Simulation summary

r2SCAN+SOC predicts that Nb2WTiC4 (P3m1) has a unit cell volume (Z = 1) of 88.47 Å³. PET-OMAD-S (machine-learned potential) gives Cs2TiCl4Br2 (C2/m) a unit cell volume of 546.7 Å³ and a number of formula units Z of 2. r2SCAN meta-GGA gives Sr6YAl(BO3)6 (R-3) a unit cell volume (hexagonal axes) of 1164 Å³, a number of atoms in the cell of 96 and a volume per atom of 12.13 Å³. PBE+D3(BJ) gives MgCdZn6O8 (Cm) a unit cell volume of 404.8 Å³ and a number of formula units Z of 2. r2SCAN+rVV10 gives Ac2PbSb4 (P-4m2) a unit cell volume of 244.0 Å³ and a number of formula units Z of 1. r2SCAN+D3(BJ) predicts that ZrMo2S8 (C2/m) has a unit cell volume of 499.0 Å³ and a number of atoms in the cell of 22. PET-OMat-S (machine-learned potential) predicts that TiMo4 (R-3m) has a unit cell volume (hexagonal axes) of 236.1 Å³ and a number of atoms in the cell of 15. PET-OMAD-S (machine-learned potential) predicts that ScAuGe (P63mc) has a unit cell volume of 108.9 Å³ and a number of atoms in the cell of 6.